Calculations on NiPd2Zn [I4/mmm] with r²SCAN yield a net moment of 0.00 μB per formula unit.
Calculations on Y15AgTi15MoO56 [R-3m] with r²SCAN yield a net moment of 0.00 μB per formula unit.
Calculations on Ce2FeGa6 [Fm-3m] with r²SCAN yield a net moment of 0.52 μB per formula unit.
Calculations on Cs2PdC2 [P-3m1] with r2SCAN+rVV10 yield a net moment of 0.00 μB per formula unit.
With r²SCAN, we obtain for Sc2Cd3Si [Pmc2_1] a net moment of 0.00 μB per formula unit.
Calculations on Mo2PdTe3Se3 [R3] with HSE06 (remark: another spin order may be lower) yield a net moment of 4.00 μB per formula unit.
Calculations on NbFe2Ni8 [C2/m] with PBEsol yield a net moment of 7.43 μB per formula unit.
With r2SCAN+rVV10, we obtain for FeNiZn2 [P4/mmm] a net moment of 2.51 μB per formula unit.
Calculations on RbLi2Au3Bi2 [R-3m] with r²SCAN yield a net moment of 0.00 μB per formula unit.
With PBE, we obtain for NiAs-type CrSb [P63/mmc] (remark: other calculations of this phase find no net moment) a net moment of 2.76 μB per formula unit.
With LDA, we obtain for CdIrF6 [R-3] (remark: doubtful: the smearing may have much effect on the result) a net moment of 0.86 μB per formula unit.
With r²SCAN, we obtain for BaMnSbP [P4/nmm] a net moment of 0.00 μB per formula unit.